Calculated properties

Ge2Ir2Nd in P4/nmm, No. 129 by r2SCAN meta-GGA => bulk modulus 169 GPa
BaSrAs4 in Pm, at 300 K by r²SCAN+rVV10 => median speed (heat carriers along the best direction) 1.6 km/s, median lifetime (heat carriers along the best direction) 6.1 ps
ISW in F-43m, No. 216 by r2SCAN meta-GGA => distance to the next valence band 0.00 eV
PrRe4Si2 in Cmmm, No. 65 by DFT (PBEsol) => energy of formation -0.43 eV per atom
I4/mmm Ba2ZrO4(001) on P-4m2 HgCdTe2(001) [zincblende (100)] by r²SCAN+rVV10 with HSE06 band edges => valence offset (film less substrate) -1.01 eV, conduction offset (film less substrate) 3.17 eV
FeIrO4 in I41md, No. 109 by r²SCAN+U => bulk modulus 225 GPa
Al9Ca2Pd3 in C2/c, No. 15 by r2SCAN meta-GGA => states at the Fermi level 0.17 per eV per atom
Sn3Sr2Zn5 in P4mm, No. 99 by r2SCAN meta-GGA => absorption of a small sphere in water (400 to 700 nm) 12 μm²/μm³, absorption of a small sphere in water (700 to 1350 nm) 6.2 μm²/μm³
Ni(110) on a hexagonal CdS(11-20) substrate by r²SCAN+rVV10 with HSE06 band edges (remark: this method failed a lab check: a barrier's change between two metals on one substrate) => electron barrier -0.00653 eV, hole barrier 2.20 eV [observed: Ni on CdS: Schottky barrier for electrons 0.45 eV (298 K, vacuum-cleaved surface, photoresponse)]
CaN2Zr in R-3m, No. 166 by derived from AMSET without the carriers' screening of phonons (r²SCAN's bands fitted to HSE06's, with spin-orbit coupling), and from the phonons' Boltzmann equation (r²SCAN) => peak figure of merit with holes at 600 K for the lattice scaled from 300 K 0.066
BiLa2O5 in C2, No. 5 by r2SCAN meta-GGA (remark: without LO-TO splitting) => top optical phonon 588 cm⁻¹
cubic CdS(100)/SrO(100) junction by r²SCAN+rVV10 with HSE06 band edges => valence offset (film less substrate) 0.368 eV, conduction offset (film less substrate) -2.30 eV
CaLi2Na2P2 in R-3m, No. 166 by r2SCAN meta-GGA (remark: without LO-TO splitting) => top optical phonon 410 cm⁻¹
C3Mo4Sn3Ti2 in C2/c, No. 15 by r2SCAN meta-GGA => states at the Fermi level 0.60 per eV per atom
Cu2InMgZr8 in I4/mmm, No. 139 by r²SCAN+SOC (remark: doubtful: it includes the strain energy of another functional's geometry) => energy of formation -0.16 eV per atom
ordered Ba0.5Sr0.5Te in R-3m, No. 166, -1.5% [11-20] uniaxial strain by HSE06 hybrid DFT => lowest optical phonon at the zone centre (negative if imaginary) 77.50 cm⁻¹
C3In3Mo4Ti2 in C2/c, No. 15 by r2SCAN meta-GGA => resistivity times mean free path along worst axis 32.7 ×10⁻¹⁶ Ω m²
ordered Cd0.5Zn0.5Te0.25Se0.75 in C2, No. 5 by HSE06 with spin–orbit coupling => undoped conductivity over relaxation time (900 K) 0.00017 ×10¹⁸ per Ω m s
Pb2O(SO4) in C2/m by r²SCAN0 => calculated least direct gap 5.54 eV, density 7.03 g/cm³, energy above competing phases -14 meV/atom [observed: density 7.08 g/cm³ (monoclinic)]
Hf3N8Sc5 in R-3m, No. 166 by r2SCAN meta-GGA => resistivity times mean free path along worst axis 12.5 ×10⁻¹⁶ Ω m²
Al2CaTe4 in P4/nbm, No. 125, Mg_Al defect, 2d site at (0.75, 0.25, 0.5), at the chemical potential limit giving the lowest defect formation energy by r²SCAN+rVV10 with HSE06 band edges (remark: further charges may be stable) => formation energy with Fermi level in mid gap 0.40 eV
Ce2K3N6Np in C2/m, No. 12 by r²SCAN shifted to the HSE06 gap => refractive index at long wavelengths 2.50, electronic permittivity 6.27, refractive index at 589 nm 2.72, birefringence at long wavelengths 0.519, birefringence at 589 nm 0.676, onset of direct absorption at 1 per μm 2.78 eV
Ga4SbAs3 in P-43m, As on Sb's site, in the growth that favours it most by r²SCAN+rVV10 with HSE06 band edges (remark: Its formation energy is below zero at every Fermi level, so either the crystal takes up this defect in bulk, or a competing phase that would limit it isn't listed) => formation energy with Fermi level at valence band top (charge 0) -0.19 eV
Ba2Sn2Ge in C2/m by r2SCAN meta-GGA => absorption of a small sphere in water (400 to 700 nm) 13 μm²/μm³, absorption of a small sphere in water (700 to 1350 nm) 5.1 μm²/μm³
ordered PbZr0.75Ti0.25O3 in Pm, No. 6 by HSE06 with spin-orbit coupling where it matters, at 300 K => density-of-states mass of the holes in HSE06 1.23 mₑ
CuPdTi in I4mm, No. 107 by r2SCAN meta-GGA => permittivity at 633 nm (ε1) 8.5, permittivity at 633 nm (ε2) 16
Mg2GeO4 in Fd-3m by PET-OMAD-S (machine-learned potential) => mean lattice thermal conductivity at 300 K 34.28 W/(m K), mean lattice thermal conductivity at 300 K with a single isotope of each element 35.91 W/(m K)
AsBa4ISe2 in P2/m, No. 10 by r2SCAN meta-GGA => mean electron mass 0.41 electron masses
Cs4CuKO2Te in P4/mmm, No. 123 by SevenNet-l3i5 (machine-learned potential) => elastic constant C44 5.02 GPa, Poisson's ratio (Hill average) 0.316, longitudinal speed of sound in a polycrystal 2.582 km/s, transverse speed of sound in a polycrystal 1.339 km/s, elastic Debye temperature 133.9 K
CaLa4N4 in I4/m, No. 87 by r2SCAN meta-GGA => bulk modulus 82 GPa
ZrMnIn5 in P4/mmm by r2SCAN meta-GGA => resistivity times mean free path along worst axis 32.7 ×10⁻¹⁶ Ω m²
GaPSe4 in P21/c, No. 14 by r²SCAN+rVV10 and r²SCAN => mean longitudinal polar phonon 26 meV